Calculated properties

According to r2SCAN+rVV10, CuBiO2 (P21/m) has a stiffness coefficient c46 of -14.3 GPa.

At the r2SCAN meta-GGA level, VGaO2 (C2/m) shows a T_MFA of 364 K, a magnon energy bandwidth of 181 meV and a maximum spin-wave velocity of 21 km s⁻¹.

According to r2SCAN meta-GGA, the (011) surface of MoMn2B4 (Immm) (ending in Mo over Mn) has a work function φ of 4.04 eV.

According to r2SCAN+U+rVV10, MoNaFr2I6 (Fm-3m) has a ΔE to next VB (same spin) of 0.00 eV.

At the r2SCAN+rVV10 level, Ba5Bi2Te2 (Cmcm) shows a K_0 of 26 GPa.

At the r2SCAN+rVV10 level, the (10-12) surface of Sr3Te2S (P-3m1) (ending in Sr3Te2S over Sr3Te2S) shows a mean in-plane tensile surface stress of 0.7 N/m.

At the r2SCAN shifted to the HSE06 gap level, Tl3AgSe2O8 (P-3m1) shows a static refractive index n(0) of 1.99, an ε_∞ of 3.96, a real part of the complex refractive index at 589 nm of 2.04, a Δn(λ → ∞) of 0.053, a Δn at 589 nm of 0.063 and an Abbe coefficient of 26.

According to r2SCAN meta-GGA, SnGa11Ag (C2/m) has a density of states at the Fermi level of 0.36 per eV per atom.

At the HSE06 hybrid DFT level, Dy2NdTl3Te6 (C2/m) (remark: 4f levels left out) shows a calculated smallest direct gap of 1.65 eV, a calculated band gap with SOC of 0.82 eV and a calculated direct gap E_g,dir with spin-orbit coupling included of 1.43 eV.

According to r2SCAN+rVV10, C8H5NOS2 (Pna21) has a mean atoms-in-molecules (AIM) basin volume for C of 10.2 Å^3, a mean atoms-in-molecules (AIM) basin volume for H of 6.0 Å^3, a mean atoms-in-molecules (AIM) basin volume for O of 18.2 Å^3, a mean atoms-in-molecules (AIM) basin volume for N of 15.2 Å^3 and a mean atoms-in-molecules (AIM) basin volume for S of 24.0 Å^3.

According to r2SCAN meta-GGA, GeSnSe2 (P4/mmm) has a lowest optical phonon frequency at Γ (imaginary shown as negative) of -127.0 1/cm.

At the r2SCAN+U level, Fr2TlCrF6 (Fm-3m) shows a Cr magnetic moment of 2.42 Bohr magnetons.

According to HSE06 hybrid DFT, Mg_Ti in Ti2C (I41/amd) (site fraction 1/16) has a substitution energy E_sub of 2.26 eV.

At the r2SCAN+D3(BJ) level, CBr4 (I-42m) shows an average electron effective mass of 1.23 m₀.

According to HSE06 hybrid DFT, C_O in Ga6Ba2O11 (Pnnm) (Wyckoff position 8h (0.14, 0.95, 0.16)) (remark: further charges may be stable) has a charge-state transition level (+4/+2) referenced to the VBM of 2.05 eV, a charge-state transition level (+4/+2) under the CBM of 2.48 eV, a charge-state transition level (+2/0) referenced to the VBM of 2.48 eV, a charge-state transition level (+2/0) under the CBM of 2.05 eV, a charge-state transition level (0/−1) referenced to the VBM of 2.71 eV and a charge-state transition level (0/−1) under the CBM of 1.83 eV.

At the r2SCAN+D3(BJ) level, AlInLi2S4 (I-4) shows a formation energy of -1.37 eV per atom.